Q: What does r2SCAN with spin–orbit coupling give for ordered PtSe0.5S1.5 in C2/m (remark: The undoped crystal's own electrons and holes change the coefficient by 10 μV/K or more up to 10¹⁹ per cm³ at 900 K, and the second set's often at heavier doping and lower temperature too. Those values, of which some even have their sign reversed, hang on the gap, and on giving electrons and holes the same relaxation time. r2SCAN usually makes a gap too narrow. HSE06 gives these bands a gap of 1.45 eV)?
A: The undoped conductivity over relaxation time (best conducting, 600 K) is 0.0021 ×10¹⁸ per Ω m s, the undoped conductivity over relaxation time (best conducting, 900 K) is 0.085 ×10¹⁸ per Ω m s, the undoped conductivity over relaxation time (second, 600 K) is 0.0018 ×10¹⁸ per Ω m s, the undoped conductivity over relaxation time (second, 900 K) is 0.076 ×10¹⁸ per Ω m s, the undoped conductivity over relaxation time (third, 600 K) is 0.00078 ×10¹⁸ per Ω m s and the undoped conductivity over relaxation time (third, 900 K) is 0.032 ×10¹⁸ per Ω m s.

Task: estimate the r2SCAN with spin–orbit coupling result for Sn2Sb2Te4S in P-3m1 (remark: The undoped crystal's own electrons and holes change the coefficient by 10 μV/K or more up to 10¹⁸ per cm³ at 300 K, up to 10¹⁹ at 600 K and up to 10²⁰ at 900 K, and the second set's often at heavier doping and lower temperature too. Those values hang on the gap, and on giving electrons and holes the same relaxation time. r2SCAN usually makes a gap too narrow. HSE06 gives these bands a gap of 0.11 eV).
Answer: undoped conductivity over relaxation time (600 K) 0.89 ×10¹⁸ per Ω m s

Q: What does r2SCAN with spin–orbit coupling give for half-Heusler TiPdSn (remark: The undoped crystal's own electrons and holes change the coefficient by 10 μV/K or more up to 10¹⁹ per cm³ at 600 K and up to 10²⁰ at 900 K, and the second set's often at heavier doping and lower temperature too. Those values, of which some even have their sign reversed, hang on the gap, and on giving electrons and holes the same relaxation time. HSE06 gives these bands a gap of 0.71 eV)?
A: The undoped conductivity over relaxation time (300 K) is 0.00018 ×10¹⁸ per Ω m s, the undoped conductivity over relaxation time (600 K) is 0.083 ×10¹⁸ per Ω m s and the undoped conductivity over relaxation time (900 K) is 0.83 ×10¹⁸ per Ω m s.

Task: estimate the HSE06 with spin–orbit coupling result for Ba1 Mg1 Si1 in Pnma.
Answer: undoped conductivity over relaxation time (a, 300 K) 0.0020 ×10¹⁸ per Ω m s, undoped conductivity over relaxation time (a, 600 K) 0.20 ×10¹⁸ per Ω m s, undoped conductivity over relaxation time (a, 900 K) 1.1 ×10¹⁸ per Ω m s, undoped conductivity over relaxation time (b, 300 K) 0.0030 ×10¹⁸ per Ω m s, undoped conductivity over relaxation time (b, 600 K) 0.32 ×10¹⁸ per Ω m s and undoped conductivity over relaxation time (b, 900 K) 1.9 ×10¹⁸ per Ω m s

Task: estimate the r2SCAN with spin–orbit coupling result for ordered GeTe0.8Se0.2 in I4/mmm (remark: The undoped crystal's own electrons and holes change the coefficient by 10 μV/K or more up to 10¹⁸ per cm³ at 300 K, up to 10¹⁹ at 600 K and up to 10²⁰ at 900 K, and the second set's often at heavier doping and lower temperature too. Those values hang on the gap, and on giving electrons and holes the same relaxation time. r2SCAN usually makes a gap too narrow. HSE06 gives these bands a gap of 0.25 eV).
Answer: undoped conductivity over relaxation time (600 K) 7.9 ×10¹⁸ per Ω m s and undoped conductivity over relaxation time (900 K) 19 ×10¹⁸ per Ω m s

Task: estimate the r2SCAN with spin–orbit coupling result for P3 Sc1 Zn3 in P63/mmc (remark: The undoped crystal's own electrons and holes change the coefficient by 10 μV/K or more up to 10¹⁹ per cm³ at 600 K and up to 10²⁰ at 900 K, and the second set's often at heavier doping and lower temperature too. Those values hang on the gap, and on giving electrons and holes the same relaxation time. r2SCAN usually makes a gap too narrow).
Answer: undoped conductivity over relaxation time (300 K) 0.011 ×10¹⁸ per Ω m s, undoped conductivity over relaxation time (600 K) 0.58 ×10¹⁸ per Ω m s and undoped conductivity over relaxation time (900 K) 2.6 ×10¹⁸ per Ω m s

Task: estimate the HSE06 with spin–orbit coupling result for stannite-type copper zinc tin sulfide.
Answer: undoped conductivity over relaxation time (a, 600 K) 6.5e-05 ×10¹⁸ per Ω m s, undoped conductivity over relaxation time (a, 900 K) 0.0053 ×10¹⁸ per Ω m s, undoped conductivity over relaxation time (c, 600 K) 6.2e-05 ×10¹⁸ per Ω m s and undoped conductivity over relaxation time (c, 900 K) 0.0050 ×10¹⁸ per Ω m s

Q: What does HSE06 with spin–orbit coupling give for SiTe2 in I-42d?
A: The undoped conductivity over relaxation time (900 K) is 0.0011 ×10¹⁸ per Ω m s.

Q: What does r2SCAN with spin–orbit coupling give for PtHg4 in Im-3m (remark: The undoped crystal's own electrons and holes change the coefficient by 10 μV/K or more up to 10²¹ per cm³ at 300 K, up to 10²¹ at 600 K and up to 10²¹ at 900 K, and the second set's often at heavier doping and lower temperature too. Those values hang on the overlap, and on giving electrons and holes the same relaxation time. HSE06 gives these bands no gap)?
A: The undoped conductivity over relaxation time (300 K) is 160 ×10¹⁸ per Ω m s, the undoped conductivity over relaxation time (600 K) is 160 ×10¹⁸ per Ω m s and the undoped conductivity over relaxation time (900 K) is 160 ×10¹⁸ per Ω m s.

Task: estimate the HSE06 with spin–orbit coupling result for ordered Bi2Te2.5S0.5 in Cm.
Answer: undoped conductivity over relaxation time (300 K) 0.62 ×10¹⁸ per Ω m s, undoped conductivity over relaxation time (600 K) 2.8 ×10¹⁸ per Ω m s and undoped conductivity over relaxation time (900 K) 5.7 ×10¹⁸ per Ω m s

Task: estimate the r2SCAN with spin–orbit coupling result for ordered SnTe0.25S0.75 in Pm (remark: The undoped crystal's own electrons and holes change the coefficient by 10 μV/K or more up to 10¹⁸ per cm³ at 600 K and up to 10¹⁹ at 900 K, and the second set's often at heavier doping and lower temperature too. Those values hang on the gap, and on giving electrons and holes the same relaxation time. r2SCAN usually makes a gap too narrow. HSE06 gives these bands a gap of 0.66 eV).
Answer: undoped conductivity over relaxation time (best conducting, 300 K) 7.2e-05 ×10¹⁸ per Ω m s, undoped conductivity over relaxation time (best conducting, 600 K) 0.046 ×10¹⁸ per Ω m s, undoped conductivity over relaxation time (best conducting, 900 K) 0.50 ×10¹⁸ per Ω m s, undoped conductivity over relaxation time (second, 300 K) 6.5e-05 ×10¹⁸ per Ω m s, undoped conductivity over relaxation time (second, 600 K) 0.037 ×10¹⁸ per Ω m s and undoped conductivity over relaxation time (second, 900 K) 0.37 ×10¹⁸ per Ω m s

Q: What does r2SCAN with spin–orbit coupling give for Li2NbO3 in C2/m (remark: The undoped crystal's own electrons and holes change the coefficient by 10 μV/K or more up to 10¹⁸ per cm³ at 600 K and up to 10¹⁹ at 900 K, and the second set's often at heavier doping and lower temperature too. Those values hang on the gap, and on giving electrons and holes the same relaxation time. r2SCAN usually makes a gap too narrow. HSE06 gives these bands a gap of 1.64 eV)?
A: The undoped conductivity over relaxation time (best conducting, 600 K) is 0.0067 ×10¹⁸ per Ω m s, the undoped conductivity over relaxation time (best conducting, 900 K) is 0.14 ×10¹⁸ per Ω m s, the undoped conductivity over relaxation time (second, 600 K) is 0.0049 ×10¹⁸ per Ω m s, the undoped conductivity over relaxation time (second, 900 K) is 0.097 ×10¹⁸ per Ω m s, the undoped conductivity over relaxation time (third, 600 K) is 0.0044 ×10¹⁸ per Ω m s and the undoped conductivity over relaxation time (third, 900 K) is 0.093 ×10¹⁸ per Ω m s.

Task: estimate the HSE06 with spin–orbit coupling result for Cd1 Te3 Zn2 in Cc.
Answer: undoped conductivity over relaxation time (best conducting, 900 K) 9.2e-05 ×10¹⁸ per Ω m s, undoped conductivity over relaxation time (second, 900 K) 9.1e-05 ×10¹⁸ per Ω m s and undoped conductivity over relaxation time (third, 900 K) 9e-05 ×10¹⁸ per Ω m s

Q: What does HSE06 with spin–orbit coupling give for Hf1 Mg1 Pt2 Sb2 in I-42d?
A: The undoped conductivity over relaxation time (300 K) is 0.10 ×10¹⁸ per Ω m s, the undoped conductivity over relaxation time (600 K) is 0.53 ×10¹⁸ per Ω m s and the undoped conductivity over relaxation time (900 K) is 1.3 ×10¹⁸ per Ω m s.

Task: estimate the r2SCAN with spin–orbit coupling result for Al1 Cu1 Se1 Te1 in Cc.
Answer: undoped conductivity over relaxation time (900 K) 0.00053 ×10¹⁸ per Ω m s

Task: estimate the r2SCAN with spin–orbit coupling result for Al1 As3 Sr3 in Cmce (remark: The undoped crystal's own electrons and holes change the coefficient by 10 μV/K or more up to 10¹⁸ per cm³ at 900 K, and the second set's often at heavier doping and lower temperature too. Those values hang on the gap, and on giving electrons and holes the same relaxation time. r2SCAN usually makes a gap too narrow. HSE06 gives these bands a gap of 1.52 eV).
Answer: undoped conductivity over relaxation time (600 K) 2.3e-05 ×10¹⁸ per Ω m s and undoped conductivity over relaxation time (900 K) 0.0026 ×10¹⁸ per Ω m s

Q: What does r2SCAN with spin–orbit coupling give for Cd1 Ga1 P1 S1 in R3m?
A: The undoped conductivity over relaxation time (a, 900 K) is 0.00017 ×10¹⁸ per Ω m s and the undoped conductivity over relaxation time (c, 900 K) is 0.00012 ×10¹⁸ per Ω m s.

Task: estimate the HSE06 with spin–orbit coupling result for Ag1 Cu1 In2 Se2 Te2 in C2.
Answer: undoped conductivity over relaxation time (best conducting, 600 K) 0.0053 ×10¹⁸ per Ω m s, undoped conductivity over relaxation time (best conducting, 900 K) 0.081 ×10¹⁸ per Ω m s, undoped conductivity over relaxation time (second, 600 K) 0.0046 ×10¹⁸ per Ω m s, undoped conductivity over relaxation time (second, 900 K) 0.073 ×10¹⁸ per Ω m s, undoped conductivity over relaxation time (third, 600 K) 0.0045 ×10¹⁸ per Ω m s and undoped conductivity over relaxation time (third, 900 K) 0.072 ×10¹⁸ per Ω m s

Task: estimate the HSE06 with spin–orbit coupling result for Bi3 S6 Sc1 in P21/m.
Answer: undoped conductivity over relaxation time (best conducting, 600 K) 0.00019 ×10¹⁸ per Ω m s, undoped conductivity over relaxation time (best conducting, 900 K) 0.0098 ×10¹⁸ per Ω m s, undoped conductivity over relaxation time (second, 600 K) 0.00011 ×10¹⁸ per Ω m s, undoped conductivity over relaxation time (second, 900 K) 0.0067 ×10¹⁸ per Ω m s, undoped conductivity over relaxation time (third, 600 K) 8.7e-05 ×10¹⁸ per Ω m s and undoped conductivity over relaxation time (third, 900 K) 0.0041 ×10¹⁸ per Ω m s

Q: What does HSE06 with spin–orbit coupling give for Ga1 La5 Se8 in I-4?
A: The undoped conductivity over relaxation time (900 K) is 0.00019 ×10¹⁸ per Ω m s.

Q: What does HSE06 with spin–orbit coupling give for Au1 Sb1 Sr2 in Fm-3m?
A: The undoped conductivity over relaxation time (600 K) is 0.017 ×10¹⁸ per Ω m s and the undoped conductivity over relaxation time (900 K) is 0.35 ×10¹⁸ per Ω m s.

Q: What does r2SCAN with spin–orbit coupling give for ordered SnSe0.2S0.8 in C2/m (remark: The undoped crystal's own electrons and holes change the coefficient by 10 μV/K or more up to 10¹⁹ per cm³ at 300 K, up to 10²⁰ at 600 K and up to 10²⁰ at 900 K, and the second set's often at heavier doping and lower temperature too. Those values, of which some even have their sign reversed, hang on the gap, and on giving electrons and holes the same relaxation time. r2SCAN usually makes a gap too narrow. HSE06 gives these bands a gap of 0.13 eV)?
A: The undoped conductivity over relaxation time (best conducting, 300 K) is 0.68 ×10¹⁸ per Ω m s, the undoped conductivity over relaxation time (best conducting, 600 K) is 5.9 ×10¹⁸ per Ω m s, the undoped conductivity over relaxation time (best conducting, 900 K) is 14 ×10¹⁸ per Ω m s, the undoped conductivity over relaxation time (second, 300 K) is 0.66 ×10¹⁸ per Ω m s, the undoped conductivity over relaxation time (second, 600 K) is 5.8 ×10¹⁸ per Ω m s and the undoped conductivity over relaxation time (second, 900 K) is 14 ×10¹⁸ per Ω m s.

Q: What does HSE06 with spin–orbit coupling give for Cu2 S2 Se1 Zr1 in C2/m?
A: The undoped conductivity over relaxation time (best conducting, 600 K) is 6.1e-05 ×10¹⁸ per Ω m s, the undoped conductivity over relaxation time (best conducting, 900 K) is 0.0060 ×10¹⁸ per Ω m s, the undoped conductivity over relaxation time (second, 600 K) is 1.8e-05 ×10¹⁸ per Ω m s, the undoped conductivity over relaxation time (second, 900 K) is 0.0021 ×10¹⁸ per Ω m s, the undoped conductivity over relaxation time (third, 600 K) is 1.4e-05 ×10¹⁸ per Ω m s and the undoped conductivity over relaxation time (third, 900 K) is 0.0013 ×10¹⁸ per Ω m s.

Task: estimate the HSE06 with spin–orbit coupling result for stannite-type copper zinc silicon selenide.
Answer: undoped conductivity over relaxation time (a, 900 K) 0.00043 ×10¹⁸ per Ω m s and undoped conductivity over relaxation time (c, 900 K) 0.00039 ×10¹⁸ per Ω m s

Q: What does r2SCAN with spin–orbit coupling give for Ba1 Ca2 O5 Pd1 in Immm (remark: The undoped crystal's own electrons and holes change the coefficient by 10 μV/K or more up to 10²⁰ per cm³ at 300 K, up to 10²¹ at 600 K and up to 10²¹ at 900 K, and the second set's often at heavier doping and lower temperature too. Those values, of which some even have their sign reversed, hang on the overlap, and on giving electrons and holes the same relaxation time. r2SCAN can close a real gap. HSE06 gives these bands a gap of 1.29 eV)?
A: The undoped conductivity over relaxation time (c, 300 K) is 0.67 ×10¹⁸ per Ω m s, the undoped conductivity over relaxation time (c, 600 K) is 0.92 ×10¹⁸ per Ω m s and the undoped conductivity over relaxation time (c, 900 K) is 1.1 ×10¹⁸ per Ω m s.

Task: estimate the HSE06 with spin–orbit coupling result for Ba2 Bi1 Sb1 Zn1 in Cmc21.
Answer: undoped conductivity over relaxation time (300 K) 0.0053 ×10¹⁸ per Ω m s, undoped conductivity over relaxation time (600 K) 0.15 ×10¹⁸ per Ω m s and undoped conductivity over relaxation time (900 K) 0.62 ×10¹⁸ per Ω m s

Task: estimate the r2SCAN with spin–orbit coupling result for Cr2 Mo1 Si6 in C222 (remark: The undoped crystal's own electrons and holes change the coefficient by 10 μV/K or more up to 10¹⁹ per cm³ at 600 K and up to 10²⁰ at 900 K, and the second set's often at heavier doping and lower temperature too. Those values hang on the gap, and on giving electrons and holes the same relaxation time. HSE06 gives these bands a gap of 1.10 eV).
Answer: undoped conductivity over relaxation time (c, 300 K) 0.00069 ×10¹⁸ per Ω m s, undoped conductivity over relaxation time (c, 600 K) 0.14 ×10¹⁸ per Ω m s and undoped conductivity over relaxation time (c, 900 K) 1.2 ×10¹⁸ per Ω m s

Q: What does HSE06 with spin–orbit coupling give for beta-lithium aluminide?
A: The undoped conductivity over relaxation time (300 K) is 110 ×10¹⁸ per Ω m s, the undoped conductivity over relaxation time (600 K) is 120 ×10¹⁸ per Ω m s and the undoped conductivity over relaxation time (900 K) is 130 ×10¹⁸ per Ω m s.

Q: What does r2SCAN with spin–orbit coupling give for Al2 Si1 Te1 in I-42d (remark: The undoped crystal's own electrons and holes change the coefficient by 10 μV/K or more up to 10¹⁸ per cm³ at 900 K, and the second set's often at heavier doping and lower temperature too. Those values hang on the gap, and on giving electrons and holes the same relaxation time. r2SCAN usually makes a gap too narrow. HSE06 gives these bands a gap of 1.45 eV)?
A: The undoped conductivity over relaxation time (a, 600 K) is 9.2e-05 ×10¹⁸ per Ω m s, the undoped conductivity over relaxation time (a, 900 K) is 0.0084 ×10¹⁸ per Ω m s, the undoped conductivity over relaxation time (c, 600 K) is 5.5e-05 ×10¹⁸ per Ω m s and the undoped conductivity over relaxation time (c, 900 K) is 0.0050 ×10¹⁸ per Ω m s.

Q: What does r2SCAN with spin–orbit coupling give for MgSiAsP in I212121?
A: The undoped conductivity over relaxation time (900 K) is 0.00038 ×10¹⁸ per Ω m s.

Task: estimate the HSE06 with spin–orbit coupling result for Ba2 S6 Ta1 Zr1 in P21/c.
Answer: undoped conductivity over relaxation time (300 K) 220 ×10¹⁸ per Ω m s, undoped conductivity over relaxation time (600 K) 210 ×10¹⁸ per Ω m s and undoped conductivity over relaxation time (900 K) 210 ×10¹⁸ per Ω m s

Task: estimate the r2SCAN with spin–orbit coupling result for Ba2 Ga1 Te5 Y1 in Cmc21 (remark: The undoped crystal's own electrons and holes change the coefficient by 10 μV/K or more up to 10¹⁸ per cm³ at 600 K and up to 10¹⁹ at 900 K, and the second set's often at heavier doping and lower temperature too. Those values, of which some even have their sign reversed, hang on the gap, and on giving electrons and holes the same relaxation time. r2SCAN usually makes a gap too narrow. HSE06 gives these bands a gap of 0.82 eV).
Answer: undoped conductivity over relaxation time (a, 300 K) 0.00011 ×10¹⁸ per Ω m s, undoped conductivity over relaxation time (a, 600 K) 0.044 ×10¹⁸ per Ω m s, undoped conductivity over relaxation time (a, 900 K) 0.45 ×10¹⁸ per Ω m s, undoped conductivity over relaxation time (b, 300 K) 5.2e-05 ×10¹⁸ per Ω m s, undoped conductivity over relaxation time (b, 600 K) 0.014 ×10¹⁸ per Ω m s and undoped conductivity over relaxation time (b, 900 K) 0.11 ×10¹⁸ per Ω m s